First-principles data

When A15 Ti3Ir (Pm-3n) (+2.25% uniaxial strain along [110]) is calculated with PBEsol, the E_strain is -0.001 meV per atom and the uniaxial stress σ (positive in tension) is 1.345 GPa. We ran r2SCAN on orthorhombic VPdSi (Pnma, No. 62) and found that its electric field gradient V_zz at V is -1.69 ×10²¹ V/m², its V quadrupolar asymmetry parameter η_Q is 0.65, its size of the V NMR quadrupolar coupling C_Q is 2.13 MHz, its highest zero-field quadrupole resonance frequency of the V nuclei is 0.435 MHz, its electric field gradient V_zz at Pd is -1.28 ×10²¹ V/m² and its Pd quadrupolar asymmetry parameter η_Q is 0.23. We ran r2SCAN on a (101̄1)-oriented surface of hexagonal Ta₄Fe₃ (P6/mmm, No. 191) and found that its work function Φ is 3.75 eV. We ran r2SCAN on monoclinic CaIn₂Si₂O₈ (P2₁/c, No. 14) and found that its theoretical direct band gap is 3.50 eV. We ran r2SCAN on monoclinic Sr(BrO₃)₂ (strontium bromate) (Cc, No. 9) and found that its electric field gradient V_zz at Sr is -4.84 ×10²¹ V/m², its Sr quadrupolar asymmetry parameter η_Q is 0.90, its size of the Sr NMR quadrupolar coupling C_Q is 35.7 MHz and its highest zero-field quadrupole resonance frequency of the Sr nuclei is 5.54 MHz. We ran r2SCAN on tetragonal WGe₂ (tungsten digermanide) (I4/mmm, No. 139) and found that its unscreened Drude plasma frequency ħω_p is 2.95 eV, its lowest unscreened intraband plasma energy over electric-field directions is 2.67 eV, its energy of the lowest plasmon mode is 20.90 eV, its threshold photon energy ħω_ib for interband absorption is 0.95 eV, its percentage of solar radiation absorbed by an opaque slab is 48 % and its T_lum (film thickness 10 nm) is 11 %. We ran r2SCAN on WRuIr6 (P4/mmm) and found that its electric field gradient V_zz at W is -2.73 ×10²¹ V/m², its W quadrupolar asymmetry parameter η_Q is 0.00, its electric field gradient V_zz at Ru is 1.39 ×10²¹ V/m², its Ru quadrupolar asymmetry parameter η_Q is 0.00, its size of the Ru NMR quadrupolar coupling C_Q is 15.4 MHz and its highest zero-field quadrupole resonance frequency of the Ru nuclei is 4.63 MHz. When a Cdᵢ⁰ center in tetragonal CsCd₄P₃ (P4/mmm, No. 123) (32-atom cell, chemical potentials of the pure elements) is calculated with r2SCAN, the defect formation energy is 2.35 eV.